We ran r²SCAN+rVV10 on CdSnSbAs in Cc and found that its vibrational entropy at 50 K is 32.4 J/(mol K), its vibrational entropy at 100 K is 73.2 J/(mol K), its vibrational entropy at 200 K is 131.6 J/(mol K), its vibrational entropy at 298 K is 168.8 J/(mol K), its vibrational entropy at 600 K is 237.2 J/(mol K) and its vibrational entropy at 1000 K is 288.0 J/(mol K).